| compound | symmetry | system | method | result | experiment |
|---|---|---|---|---|---|
| Ba2GeTe2S2 | P21/m | at 600 K | r2SCAN+rVV10 | frequency below which heat is carried (50%) 27 cm-1; frequency below which heat is carried (90%) 69 cm-1 | - |
| Remeika phase La$_3$Co$_4$Sn$_{13}$ | - | - | r²SCAN | permittivity at 633 nm (ε1) 3.8; permittivity at 633 nm (ε2) 33 | - |
| Ba2Mg3AgSn4 | P-4m2 | - | r²SCAN | wavelength (dip in reflectance) 690 nm; reflectance (dip in reflectance) 40 % | - |
| orthorhombic Eu2 N8 Si5 | Pmn2$_1$, No. 31 | - | r²SCAN | switching barrier upper bound 287 meV/atom; ideal switching field upper bound 116 MV/cm; non-polar reference's energy above the crystal 287 meV/atom | - |
| monoclinic Al3 Ni1 Zr1 | P2$_1$/m, No. 11 | - | r²SCAN | interband ε2 (3 eV) 18; interband ε2 (5 eV) 11 | - |
| tetragonal MgO (magnesia) | P4$_2$/mnm, No. 136 | -1.5% uniaxial strain along [110], other dimensions held | r²SCAN | computed smallest direct gap 4.239 eV | unstrained MgO (Fm-3m): band gap 8.0 eV (probably optical gap) |
| Rb2SnCl2F2 | I4/mmm | - | r2SCAN+rVV10 | hole mass (in the ab plane) 0.34 m_e | - |
| monoclinic HfO2 | P21/c | Sc on Hf's site next to interstitial Cu | HSE06 | transition level above valence band (+2/+1) 0.88 eV; transition level below conduction band (+2/+1) 4.81 eV; transition level above valence band (+1/0) 2.79 eV; transition level below conduction band (+1/0) 2.89 eV; transition level above valence band (0/-2) 5.04 eV; transition level below conduction band (0/-2) 0.64 eV | - |